Calculated properties

- Rh4Mg7La3 (C2/m): r²SCAN C11 96.3 GPa, C12 64.0 GPa, C13 38.1 GPa, C22 94.7 GPa, C23 55.8 GPa, C33 96.3 GPa
- orthorhombic ZrCaO3, niobium substituting for zirconium: r2SCAN with HSE06 band edges (remark: further charges may be stable) unpaired-spin count for q = +1 0.00, unpaired-spin count for q = 0 1, unpaired-spin count for q = -1 2, unpaired-spin count for q = -2 3